Computed values

monoclinic Li3CeNp2S6 (No. 12) was studied in r2SCAN meta-GGA, where its electron band mass equals 0.43 m0.
trigonal Na3ClBr2 (No. 164) was studied in SevenNet-l3i5 (machine-learned potential), where its minimum optical phonon frequency ω_min at the Γ point (imaginary modes negative) equals 53.39 cm^-1.